DFT results

Task: estimate the r²SCAN+rVV10 result for CaPb3Te2Br4 (Pm, No. 6).
Answer: mean interatomic distance between lead and its 6 nearest neighbouring atoms 3.146 Å and mean interatomic distance between calcium and its 6 nearest neighbouring atoms 3.053 Å